First-principles data

formula  space group  case  theory  remark  result
V3PtBe8  P3m1  -  r²SCAN  -  ε2 at 0.5 eV excluding the intraband (Drude) term 61; ε2 at 0.75 eV excluding the intraband (Drude) term 46; ε2 at 1 eV excluding the intraband (Drude) term 37; ε2 at 1.25 eV excluding the intraband (Drude) term 28; ε2 at 1.5 eV excluding the intraband (Drude) term 27; ε2 at 2 eV excluding the intraband (Drude) term 23
Y4Zn3Sn  R-3m  -  r²SCAN  -  ε2 at 0.5 eV excluding the intraband (Drude) term 29; ε2 at 0.75 eV excluding the intraband (Drude) term 23; ε2 at 1 eV excluding the intraband (Drude) term 17; ε2 at 1.25 eV excluding the intraband (Drude) term 27; ε2 at 1.5 eV excluding the intraband (Drude) term 26; ε2 at 2 eV excluding the intraband (Drude) term 24
Ba6Pd2Zn  P-31m  -  r²SCAN  -  magnetization M 0.0 μB per atom
(10-14)-oriented TlBe2(BO3)F2 surface  R32  O termination above Be  r²SCAN  -  occupied surface-state level above the bulk VBM 0.36 eV; azimuthally averaged tensile surface stress 0.1 N/m
CuC2O2N2H10Cl2  P-1  -  r2SCAN+rVV10  -  Néel transition temperature 7.2 K; mean-field ordering temperature 28 K; paramagnetic Curie temperature θp -25 K; magnon bandwidth 16 meV; maximum spin-wave velocity 14 km/s
Cd2I3Br  Pmm2  -  r2SCAN+rVV10  -  energy above the ground-state hull 48 meV per atom; cohesive energy 2.16 eV/atom; density 4.93 g/cc; formation energy with SOC -0.735 eV/atom
Ba3Mg2Ag2Au4  P-3m1  -  r²SCAN  -  cell volume per atom 29 Å^3/atom
Na2Fe3Cl8  R-3  -  r2SCAN+U  -  Fe–Cl nearest-neighbor distance 2.45 Å; Na–Cl nearest-neighbor distance 2.79 Å
Fr2LiEuI6  Fm-3m  -  r2SCAN+rVV10  -  on-site magnetic moment m_Eu 6.46 Bohr magnetons; on-site magnetic moment m_I -0.06 Bohr magnetons
TbBi2O4Br  P4/mmm  Mg on Tb's site, in the growth that favours it most  r2SCAN with HSE06 band edges  further charges may be stable  charge-state +1 formation energy (EF at the VB maximum) 1.59 eV; charge-state -1 formation energy (EF at the VB maximum) 2.46 eV
HfAsP  P4/nmm  -  r²SCAN  -  rigidity modulus 56.1 GPa; modulus of elasticity 147 GPa; Poisson's ratio (μ) 0.31; density 9.02 g/cc; bulk modulus −V(∂P/∂V) 128 GPa; universal anisotropy index (5G_V/GR + KV/KR − 6) 1.4
Hf2MnRh  P4/mmm  -  r²SCAN  -  rigidity modulus 86.8 GPa; modulus of elasticity 225 GPa; Poisson's ratio (μ) 0.30; density 13.1 g/cc; bulk modulus −V(∂P/∂V) 186 GPa; universal anisotropy index (5G_V/GR + KV/KR − 6) 0.22
(311)-oriented half-Heusler DyPtSb surface  -  Pt termination above Sb and, on the other side, Dy termination above Sb  r²SCAN  -  mean E_surf 1.49 J/m^2; mean surface stress (fxx + fyy)/2 (tension positive) 0.5 N/m
Au (111) on a VSi2 (11−21) (C40 structure) substrate  -  -  r2SCAN+rVV10  -  interfacial cleavage energy 2.60 J/m^2; adhesion work (no more than twice the surface energy of the metal) 2.45 J/m^2; wetting angle θ 0 degrees; interfacial separation 2.03 Å
Ta6HfRu  Cmmm  -  r²SCAN  -  D(E) averaged from about 0.4 eV below to about 0.4 eV above EF 0.949 states/eV per atom; ΔE relative to the I4/mmm configuration -26.44 meV per atom
Ca2InGaS5  Cmc2_1  -  r²SCAN  -  elastic constant C11 135 GPa; elastic constant C12 34.9 GPa; elastic constant C13 23.7 GPa; elastic constant C22 55.4 GPa; elastic constant C23 51.3 GPa; elastic constant C33 63.1 GPa
PtH2Br2  Cmmm  -  HSE06+D3(BJ)  -  heat of formation 0.0 eV/atom
Pnma YF3 (010)/F-43m ZnTe (110)  -  -  r2SCAN+rVV10  -  work of separation (WoS) 0.27 J/m^2; shortest film–substrate distance 2.62 Å; interfacial dipole energy 0.08 eV
CeYO2Te  I4mm  -  r²SCAN  -  energy above the ground-state hull 13 meV per atom; cohesive energy 6.43 eV/atom; density 6.34 g/cc; formation energy with SOC -3.217 eV/atom
AuInSe2  I-42m  at 300 K  r2SCAN+rVV10  -  median phonon MFP for thermal transport 27 nm; median group velocity vg of the heat carriers 1.7 km/s; median phonon lifetime (heat-carrying modes) 15 ps
Si0.64Zr0.17Ca0.1Al0.09O1.172N0.456 glass  -  -  r2SCAN+rVV10  a learned potential made the glass  density 3.12 g/cc
KNa3Ag2P2  Pm  -  r2SCAN shifted to the HSE06 gap  -  principal refractive index at 589 nm (axis inclined 36° to c) 2.84; refractive index for 589 nm light polarised parallel to the b-axis 4.42; RI at 589 nm (vibration direction 48° from a) 3.64
CsScVI6  P312  -  r2SCAN+U+rVV10  -  energy above the ground-state hull 65 meV per atom; density 4.05 g/cc; formation energy with SOC -1.237 eV/atom
3C-SiC  F-43m  Y on Si's site  r2SCAN with HSE06 band edges  further charges may be stable  unpaired-spin count for q = +1 2; unpaired-spin count for q = 0 1; unpaired-spin count for q = -1 0.00